compound & symmetry & method & result \\
\hline
BaPtCl4 (barium platinum chloride) & I-4m2 & r²SCAN + spin-orbit coupling & spin-splitting energy ΔE (VB) 27 meV; valence-band linear Rashba/Dresselhaus spin-splitting coefficient 0.14 eV Å; spin-orbit-induced spin splitting in the conduction band 32 meV \\
Zn2Ti3O8 (zinc titanium oxide) & C2/m & r²SCAN + spin-orbit coupling & spin-splitting energy ΔE (VB) 0.00 meV; valence-band linear Rashba/Dresselhaus spin-splitting coefficient 0.00 eV Å; spin-orbit-induced spin splitting in the conduction band 0.00 meV; conduction-band spin-splitting coefficient α 0.00 eV Å \\
K2CdSiO4 & Pca2_1 & r²SCAN + spin-orbit coupling & spin-splitting energy ΔE (VB) 0.00 meV; spin-orbit-induced spin splitting in the conduction band 0.00 meV \\
RbC3O3N7 & Pca2_1 & r²SCAN + spin-orbit coupling & spin-splitting energy ΔE (VB) 0.00 meV; spin-orbit-induced spin splitting in the conduction band 0.00 meV \\
BaSr2Sn3O9 & C2 & r²SCAN + spin-orbit coupling & spin-splitting energy ΔE (VB) 0.00 meV; spin-orbit-induced spin splitting in the conduction band 0.00 meV \\
Na2CoAuH6 (sodium cobalt gold hydride) & P-3m1 & r²SCAN + spin-orbit coupling & spin-splitting energy ΔE (VB) 0.00 meV; valence-band linear Rashba/Dresselhaus spin-splitting coefficient 0.00 eV Å; spin-orbit-induced spin splitting in the conduction band 0.00 meV; conduction-band spin-splitting coefficient α 0.00 eV Å \\
ordered Ga0.5Al0.5PO4 & C2 & r²SCAN + spin-orbit coupling & spin-splitting energy ΔE (VB) 0.00 meV; spin-orbit-induced spin splitting in the conduction band 0.00 meV \\
RbHgICl2 & Pmmn & r²SCAN + spin-orbit coupling & spin-splitting energy ΔE (VB) 0.00 meV; valence-band linear Rashba/Dresselhaus spin-splitting coefficient 0.00 eV Å; spin-orbit-induced spin splitting in the conduction band 0.00 meV; conduction-band spin-splitting coefficient α 0.00 eV Å \\
NaAgBe2Cl6 (sodium silver beryllium chloride) & C2/c & r²SCAN + spin-orbit coupling & spin-splitting energy ΔE (VB) 0.00 meV; valence-band linear Rashba/Dresselhaus spin-splitting coefficient 0.00 eV Å; spin-orbit-induced spin splitting in the conduction band 0.00 meV; conduction-band spin-splitting coefficient α 0.00 eV Å \\
Li2TeCl6 & P-31m & r²SCAN + spin-orbit coupling & spin-splitting energy ΔE (VB) 0.00 meV; valence-band linear Rashba/Dresselhaus spin-splitting coefficient 0.00 eV Å; spin-orbit split-off energy of the conduction band 0.66 eV; spin-orbit-induced spin splitting in the conduction band 0.00 meV; conduction-band spin-splitting coefficient α 0.00 eV Å \\
C8H8O4W & Aea2 & r²SCAN + spin-orbit coupling & spin-splitting energy ΔE (VB) 26 meV; valence-band linear Rashba/Dresselhaus spin-splitting coefficient 0.16 eV Å; spin-orbit-induced spin splitting in the conduction band 0.00 meV \\
LiTaOsSi (lithium tantalum osmium silicide) & F-43m & r²SCAN + spin-orbit coupling & spin-splitting energy ΔE (VB) 0.00 meV; valence-band linear Rashba/Dresselhaus spin-splitting coefficient 0.14 eV Å; spin-orbit-induced spin splitting in the conduction band 0.00 meV; conduction-band spin-splitting coefficient α 0.19 eV Å \\
Ca4BiAsO & I4mm & r²SCAN + spin-orbit coupling & spin-splitting energy ΔE (VB) 0.00 meV; spin-orbit-induced spin splitting in the conduction band 0.00 meV \\
K3BiHg2O6 (potassium bismuth mercury oxide) & C2/m & r²SCAN + spin-orbit coupling & spin-splitting energy ΔE (VB) 0.00 meV; valence-band linear Rashba/Dresselhaus spin-splitting coefficient 0.00 eV Å; spin-orbit-induced spin splitting in the conduction band 0.00 meV; conduction-band spin-splitting coefficient α 0.00 eV Å \\
Cs2CdI3Cl & Immm & r²SCAN + spin-orbit coupling & spin-splitting energy ΔE (VB) 0.00 meV; valence-band linear Rashba/Dresselhaus spin-splitting coefficient 0.00 eV Å; spin-orbit-induced spin splitting in the conduction band 0.00 meV; conduction-band spin-splitting coefficient α 0.00 eV Å \\
C12H22Se2Si2 & P-1 & r²SCAN + spin-orbit coupling & spin-splitting energy ΔE (VB) 0.00 meV; valence-band linear Rashba/Dresselhaus spin-splitting coefficient 0.00 eV Å; spin-orbit-induced spin splitting in the conduction band 0.00 meV; conduction-band spin-splitting coefficient α 0.00 eV Å \\
Pb2HgO2BrCl & Cm & r²SCAN + spin-orbit coupling & spin-splitting energy ΔE (VB) 0.00 meV; valence-band linear Rashba/Dresselhaus spin-splitting coefficient 0.11 eV Å; spin-orbit-induced spin splitting in the conduction band 9 meV \\
CsLu2Cu3Se5 (cesium lutetium copper selenide) & Cmcm & r²SCAN + spin-orbit coupling & spin-splitting energy ΔE (VB) 0.00 meV; valence-band linear Rashba/Dresselhaus spin-splitting coefficient 0.00 eV Å; spin-orbit-induced spin splitting in the conduction band 0.00 meV; conduction-band spin-splitting coefficient α 0.00 eV Å \\
CaGa2Te4 & I422 & r²SCAN + spin-orbit coupling & spin-splitting energy ΔE (VB) 0.00 meV; valence-band linear Rashba/Dresselhaus spin-splitting coefficient 0.11 eV Å; spin-orbit-induced spin splitting in the conduction band 0.00 meV; conduction-band spin-splitting coefficient α 0.09 eV Å \\
Ca2CeHfP4 & P2/m & r²SCAN + spin-orbit coupling & spin-splitting energy ΔE (VB) 0.00 meV; valence-band linear Rashba/Dresselhaus spin-splitting coefficient 0.00 eV Å; spin-orbit-induced spin splitting in the conduction band 0.00 meV; conduction-band spin-splitting coefficient α 0.00 eV Å \\
C15H17FN2O5 & P2_1 & r²SCAN + spin-orbit coupling & spin-splitting energy ΔE (VB) 0.00 meV; spin-orbit-induced spin splitting in the conduction band 0.00 meV \\
Cs-K-Bi compound Cs2KBi & P6_3/mmc & r²SCAN + spin-orbit coupling & spin-splitting energy ΔE (VB) 0.00 meV; valence-band linear Rashba/Dresselhaus spin-splitting coefficient 0.00 eV Å; spin-orbit-induced spin splitting in the conduction band 0.00 meV; conduction-band spin-splitting coefficient α 0.00 eV Å \\
MgAl2O4 & Cmcm & r²SCAN + spin-orbit coupling & spin-splitting energy ΔE (VB) 0.00 meV; valence-band linear Rashba/Dresselhaus spin-splitting coefficient 0.00 eV Å; spin-orbit-induced spin splitting in the conduction band 0.00 meV; conduction-band spin-splitting coefficient α 0.00 eV Å \\
CsCaPSe4 & P2_1/m & r²SCAN + spin-orbit coupling & spin-splitting energy ΔE (VB) 0.00 meV; valence-band linear Rashba/Dresselhaus spin-splitting coefficient 0.00 eV Å; spin-orbit-induced spin splitting in the conduction band 0.00 meV; conduction-band spin-splitting coefficient α 0.00 eV Å \\